First-principles data

Q: What does r2SCAN+rVV10 give for NpBr3 [P63/m]?
A: The shear modulus is 18.5 GPa, the Young's modulus is 47.3 GPa, the Poisson ratio is 0.28, the density is 6.65 g/cm³, the hydrostatic bulk modulus is 34.8 GPa and the universal anisotropy index is 1.2.
Measurements on it find a density of 6.62 g/cm³ (α, hexagonal).

Task: estimate the r2SCAN meta-GGA result for CF2N2Sr2 [P-3m1, no. 164] (uniaxially strained by +1% along [1-100]).
Answer: volume 16.9 Å³/atom